First-principles data

Formula; Symmetry; Case; Method; Result
C11H10ClCuN3O2; P-1; -; r2SCAN+rVV10; "Cl NQCC (absolute value) 7.73 MHz; maximum chlorine nuclear quadrupole resonance (NQR) frequency 4.02 MHz"
monoclinic zirconium niobium germanide Zr₂Nb₃Ge₄; P2₁/c; -; r2SCAN; "orbital-resolved DOS at E_F for Zr 4d (eV⁻¹ per Zr atom) 0.45; orbital-resolved DOS at E_F for Nb 4d (eV⁻¹ per Nb atom) 0.58; orbital-resolved DOS at E_F for Ge 4s (eV⁻¹ per Ge atom) 0.006; orbital-resolved DOS at E_F for Ge 4p (eV⁻¹ per Ge atom) 0.084"
tetragonal BeSiP₂; P-4m2; -; r2SCAN; total magnetic moment per atom 0.00 μB/atom
Ti2SnPtSe8; C2/m; sheet, 2 layers; rVV10; cleaving energy 0.42 J/m2
orthorhombic PbSnIn₂Au₈Sb₄; Cmmm; +3% shear strain between [100] and [010]; r2SCAN+SOC; density of states within about 0.4 eV of the Fermi energy 0.411 states/eV per atom
hexagonal cerium manganese aluminum sulfide Ce₃MnAlS₇; P6₃; -; r2SCAN; "E above hull 0.0 meV per atom; crystal binding energy relative to isolated atoms 5.28 eV per atom; density 4.47 g cm⁻³"
Tb3Ag3Ga8; Immm; -; r2SCAN; "G-modulus 51 GPa; Young's modulus E 129 GPa"
foordite (Nb₂SnO₆); -; on the r2SCAN structure; HISS; calculated E_g (direct) 2.95 eV